Calculated properties

| formula | space group | system | method | average volume per atom [Å3/atom] |
|---|---|---|---|---|
| Mg2GeSiP4 | I-4 | - | PBEsol+U | 21 |
| Y₂O₂Te | I4/mmm, #139 | uniaxial strain ∥ [100]: -0.8% | r2SCAN meta-GGA | 19 |
| V₃NbO₁₀ | P1, #1 | - | r2SCAN meta-GGA | 11 |
| KCuIF | P3m1 | - | r²SCAN+rVV10 | 24 |